First-principles data

DFT-HSE06 gives rock-salt indium monotelluride a unit cell volume (8 atoms) of 240.9 Å³.

PET-OMat-S (machine-learned potential) predicts that VCoSi (Pnma) has a conventional cell volume (Z = 4) of 144.8 Å³ and a volume per atom of 12.07 Å³.

rVV10 predicts that Sn₃Cl₈ (P2₁/c) has a volume of the conventional unit cell (22 atoms) of 603.8 Å³.

r2SCAN+rVV10 predicts that KTl₂LaBr₆ (P2₁/c) has a cell volume of 719.8 Å³ and a number of formula units Z of 2.

DFT-r2SCAN predicts that Sr₂Bi₂O₂Se₃ (C2/m) has a unit cell volume of 446.8 Å³, a number of atoms in the cell of 18 and a volume per atom of 24.82 Å³.

DFT-r2SCAN predicts that YAsS (Pnma) has a cell volume V of 249.8 Å³, a number of atoms in the cell of 12 and a volume per atom of 20.82 Å³.

DFT-r2SCAN gives Yb₂(CN₂)₃ (R3̄c) a cell volume (hexagonal axes) of 1020 Å³ and a number of formula units Z of 6.

MACE-MPA-0 (machine-learned potential) predicts that SbGaO₃ (Pm3̄m) has a unit cell volume (Z = 1) of 58.88 Å³ and a volume per atom of 11.78 Å³.

DFT-HSE06 gives GeCu₂O₄ (Fddd) a volume of the conventional unit cell of 613.0 Å³ and a number of atoms in the cell of 56.

r2SCAN+D3(BJ) predicts that TaZr₂ (Cmmm) has a unit cell volume of 248.5 Å³ and a number of formula units Z of 4.

DFT (LDA) predicts that α-alane (aluminum hydride) has a volume of the unit cell (hexagonal axes) of 186.1 Å³ and a number of atoms in the cell of 24.

DFT-r2SCAN predicts that HfTaW3Re (R3m) has a cell volume (hexagonal axes, 18 atoms) of 314.3 Å³.

DFT-r2SCAN predicts that Co₂₁Sn₂B₆ (Fm3̄m) has a cell volume of 1162 Å³ and a number of formula units Z of 4.

r2SCAN+rVV10 gives Ag₄Hg₃Sn₂Se₉ (P1) a unit-cell volume of 484.7 Å³ and a number of atoms in the cell of 18.

r2SCAN+rVV10 predicts that NaTlCl₂ (R3̄m) has a unit cell volume (hexagonal axes, Z = 3) of 316.6 Å³.

OFR2 predicts that Ti₂Nb₂Ge₃ (R3̄m) has a volume of the unit cell (hexagonal axes, 21 atoms) of 372.7 Å³ and a volume per atom of 17.75 Å³.